First-principles data

We ran HSE06 on MgBeWMoN4 [R3m] and found that its computed VBM–CBM gap is 0.71 eV.

When CuGdGe [P6₃/mmc] is calculated with r2SCAN, the computed VBM–CBM gap is 0.00 eV.

We ran r2SCAN on Lu2RuO5 [P42/m] and found that its heat of formation is -2.79 eV/atom.

When the interface of AlP₁₋ₓSbₓ (x = 0.125) with AlₓGa₁₋ₓAs (x = 0.125), pseudomorphic on GaAs(001) is calculated with HSE06+SOC, the conduction-band offset (second layer minus the first layer) is 0.306 eV, the valence-band offset (first layer minus the second layer) is -0.471 eV, the computed energy gap of the first layer is 1.603 eV and the computed energy gap of the second layer is 1.439 eV.

When electrons in YSc(AsO4)2 [I-4m2] is calculated with r2SCAN+SOC, the Seebeck coefficient S at T = 300 K and doping concentration 1e+18 cm⁻³ is -431 uV/K, the Seebeck coefficient S at T = 300 K and doping concentration 1e+19 cm⁻³ is -241 uV/K, the Seebeck coefficient S at T = 300 K and doping concentration 1e+20 cm⁻³ is -112 uV/K and the Seebeck coefficient S at T = 300 K and doping concentration 1e+21 cm⁻³ is -47 uV/K.

When BiAu3O6 [C2/m] is calculated with r2SCAN, the wavenumber of the most intense infrared band is 656 cm^-1, the absolute infrared intensity of the most intense band is 1736 km/mol, the combined IR intensity of all vibrational modes is 4829 km/mol and the highest polar LO phonon frequency is 703 cm^-1.

When Ba₂BiO₆Sc [R3̄] (+2% (0001) biaxial strain, out-of-plane dimension fixed) is calculated with PBEsol, the energy relative to the unstrained structure is 11.22 meV per atom and the average in-plane stress (tensile positive) is 5.912 GPa.

We ran PET-MAD-S 1.6 (machine-learned potential) on Cl₆NaRbTe [P312] and found that its lowest zone-center optical phonon frequency (negative if imaginary) is 26.21 cm^-1.

We ran r2SCAN on CLa₆Rh₃ [P2₁/c] and found that its bulk resistivity times mean free path along the axis where the product is largest is 40.6 ×10⁻¹⁶ Ω m².

We ran r2SCAN shifted to the HSE06 gap+SOC on AsCsPb [R3m] and found that its long-wavelength index of refraction is 3.38, its optical dielectric constant is 11.4, its refractive index at 589 nm is 3.56, its Δn(λ → ∞) is 0.571, its 589 nm birefringence is 0.757 and its optical absorption edge at 1 μm⁻¹ (direct transitions only) is 0.57 eV.

We ran r2SCAN on AsGaNi₂O₆ [R3] and found that its hole effective mass mh* harmonically averaged over directions is 3.184 m₀, its polycrystalline shear modulus in the Voigt-Reuss-Hill approximation is 94.17 GPa, its E_VRH is 245.6 GPa, its stiffness matrix element C11 is 367.0 GPa and its stiffness matrix element C12 is 163.7 GPa.

When Tm(OH)2Cl [P21/m] (at 300 K) is calculated with r2SCAN+rVV10, the median mean free path of heat-carrying phonons is 27 nm, the median vg (heat carriers) is 2.3 km s⁻¹ and the median lifetime of the phonons responsible for heat conduction is 10 ps.

We ran r2SCAN on BiNi₂SbSc₂ [Pm] and found that its number of electrons in occupied 3d states per Sc atom is 1.9, its occupied Sc 3d band center relative to the valence band maximum is -2.33 eV, its number of electrons in occupied 3d states per Ni atom is 9.0, its occupied Ni 3d band center relative to the valence band maximum is -2.17 eV, its number of electrons in occupied 6s states per Bi atom is 1.6 and its occupied Bi 6s band center relative to the valence band maximum is -11.79 eV.

We ran r2SCAN+U+rVV10 on Br₂FMnRb [P4/mmm] and found that its energy above hull (E_hull) is 25 meV per atom and its mass per unit volume is 4.27 g cm⁻³.

When Cl₂CuF₂K₂ [Cmce] is calculated with HSE06, the magnitude of the largest Cu magnetic moment within atomic spheres is 0.75 μB.

We ran r2SCAN on AgAsLi₂S₄ [I4̄2m] and found that its electron effective mass in the ab plane is 0.63 m₀ and its electron effective mass me* along the c direction is 1.4 m₀.